Calculated properties

## AuRuC2O6 in R-3
DFT (LDA) results
cell volume V (hexagonal axes): 309.9 Å³
number of formula units Z: 3
volume per atom: 10.33 Å³

## ScGe2SbSe5 in P3m1, no. 156
DFT (LDA) results
cell volume V: 204.7 Å³
number of atoms in the cell: 9

## BaPd2As2 in C2/m
DFT (LDA) results
cell volume V: 203.9 Å³
number of formula units Z: 2

## Mg2ZnCdPt2O8 in Imm2
SevenNet-l3i5 (machine-learned potential) results
cell volume V: 337.9 Å³
number of formula units Z: 2